D022 TaPd3 by r2SCAN meta-GGA → volume of the unit cell (8 atoms) 121.4 Å³, volume per atom 15.18 Å³
Cd4SSe3 [R3m] by r2SCAN+D3(BJ) → unit cell volume (hexagonal axes) 660.1 Å³, number of formula units Z 3
Pt5Cu3Zn [P-3m1] by r2SCAN meta-GGA → volume of the unit cell (Z = 4) 502.9 Å³, volume per atom 13.97 Å³
orthorhombic magnesium germanium nitride by r2SCAN+rVV10 → unit cell volume 187.0 Å³, number of formula units Z 4, volume per atom 11.69 Å³
molybdenum dioxydifluoride (MoO2F2) [Cmcm] by r2SCAN+rVV10 → cell volume V (Z = 4) 249.8 Å³
MgZn2CdTe4 [Pm] by HSE06 hybrid DFT → volume of the conventional unit cell 253.4 Å³, number of atoms in the cell 8, volume per atom 31.67 Å³
Na2Mg7Sn2As8 [P-4m2] by r2SCAN+rVV10 → unit cell volume (Z = 1) 471.2 Å³
Ba3AlO4F [I4/mcm] by DFT (PBEsol) → unit cell volume 586.4 Å³, number of formula units Z 4
In4SbAsBi2 [I-4] by DFT (PBEsol) → unit cell volume 550.7 Å³, number of formula units Z 2, volume per atom 34.42 Å³
Zr2N2O [C2/m] by r2SCAN meta-GGA → cell volume 280.8 Å³, number of atoms in the cell 20
1T-titanium(IV) telluride [P-3m1] by r2SCAN0 → volume of the unit cell (Z = 1) 87.15 Å³
GeI2 [R-3m] by vdW-DF3-opt2 → volume of the unit cell (hexagonal axes, 9 atoms) 320.1 Å³, volume per atom 35.56 Å³
Mg6La4CuAg [Fmm2] by r2SCAN+SOC → unit cell volume (48 atoms) 1277 Å³, volume per atom 26.61 Å³
ReMo2PtSe8 [P2/m] by r2SCAN+rVV10 → unit cell volume (Z = 1) 252.5 Å³, volume per atom 21.04 Å³
CsRhS2 [R-3m] by r2SCAN meta-GGA → unit-cell volume (hexagonal axes) 269.3 Å³, number of atoms in the cell 12
β-tin(II) selenide by rev-vdW-DF2 → cell volume V (8 atoms) 214.2 Å³, volume per atom 26.78 Å³
VNbTaO6 [P42nm] by r2SCAN meta-GGA (remark: not the ground state) → unit-cell volume (18 atoms) 207.2 Å³
Mg3CuAg2 [P4/mmm] by HSE06 hybrid DFT → unit cell volume 105.7 Å³, number of formula units Z 1, volume per atom 17.62 Å³
MgSnO3 [Pnma] by DFT (PBEsol) → unit cell volume 220.9 Å³, number of formula units Z 4
CsBaI3 [Pnma] by DFT (PBEsol) → conventional cell volume 965.8 Å³, number of atoms in the cell 20
NbPb2CGe2 [P3m1] by PET-OMat-S (machine-learned potential) → conventional cell volume 141.3 Å³, number of atoms in the cell 6
TaW [R-3m] by DFT (PBEsol) → unit-cell volume (hexagonal axes) 102.4 Å³, number of formula units Z 3
FePd6C [R-3] by r2SCAN meta-GGA → unit-cell volume (hexagonal axes, 24 atoms) 332.2 Å³
ZrRu3C [Pm-3m] by DFT (PBE) → unit cell volume (5 atoms) 68.33 Å³